[r2SCAN+rVV10] Li3VS4 (I-42m): density = 2.06 g/cm³, cohesive energy = 3.99 eV/atom
[r2SCAN+rVV10] LiGeBO4 (I-4): density = 3.71 g/cm³, energy above competing phases = 5 meV/atom, cohesive energy = 5.64 eV/atom
[r2SCAN] Heusler Ni2ZrIn (Fm-3m): density = 8.72 g/cm³, cohesive energy = 4.79 eV/atom, states at Fermi level = 0.80 per eV per atom
[r2SCAN+rVV10] YBiTa2O8 (P2): density = 8.62 g/cm³, energy above competing phases = 17 meV/atom, cohesive energy = 6.89 eV/atom
[PBE] Bi2BrCl5 (P2_1/m): density = 3.33 g/cm³, energy above competing phases = 39 meV/atom, cohesive energy = 2.65 eV/atom
[r2SCAN+rVV10] BaSrNH (R3m): density = 4.65 g/cm³, energy above competing phases = 55 meV/atom, cohesive energy = 3.54 eV/atom
[PBE] Cu2CdI4 (I-42m): density = 5.12 g/cm³, energy above competing phases = 8 meV/atom, cohesive energy = 2.21 eV/atom
[r2SCAN] Ba2LaNbO6 (P21/c): density = 6.18 g/cm³, cohesive energy = 6.44 eV/atom
[r2SCAN] CsIrPtAs2 (I-4m2): density = 9.23 g/cm³, energy above competing phases = 93 meV/atom, cohesive energy = 4.33 eV/atom, states at Fermi level = 0.61 per eV per atom
[r2SCAN] Ti2ZnB2 (P4/mbm): density = 5.52 g/cm³, energy above competing phases = 123 meV/atom, cohesive energy = 5.30 eV/atom, states at Fermi level = 0.29 per eV per atom
[r2SCAN] K2Sn2O3 (I213): density = 4.13 g/cm³, energy above competing phases = -54 meV/atom, cohesive energy = 3.98 eV/atom; vs lab value: K2Sn2O3 (rhombohedral, R-3m): density = 3.98 g/cm³
[r2SCAN+U] FeOsO4 (P-421m): density = 8.06 g/cm³